According to r²SCAN, Zr5Zn4Si4 (I4/m) has a C16 of -2.8 GPa. At the r²SCAN level, Sc₃CuC₂ (P6₃/mmc, No. 194) shows a C11 of 199 GPa, a C12 of 71.6 GPa, a C13 of 51.3 GPa, a C33 of 140 GPa and a C44 of 42.0 GPa. According to r²SCAN, BaSr₅Zn₆ (Cmmm, No. 65) has a C44 of 19.8 GPa, a C55 of 19.9 GPa and a C66 of 15.0 GPa. According to r2SCAN+rVV10, C₁₅H₁₀CsNO₄ (P2₁, No. 4) has a C46 of 0.2 GPa. According to r2SCAN+rVV10, SrCa2SnSe4 (P2/m) has a C46 of 14.5 GPa. According to r2SCAN+U, Li₆VCl₈ (Fm3̄m, No. 225) has a C11 of 53.6 GPa, a C12 of 19.3 GPa and a C44 of 22.8 GPa. At the r2SCAN+rVV10 level, Ba2La3S6 (C2/m) shows a C46 of 13.1 GPa. According to r2SCAN+rVV10, K3GaTe3 (P21/c) has a C44 of 5.0 GPa, a C55 of 10.0 GPa, a C66 of 2.9 GPa, a C15 of 3.2 GPa, a C25 of -3.7 GPa and a C35 of 2.9 GPa.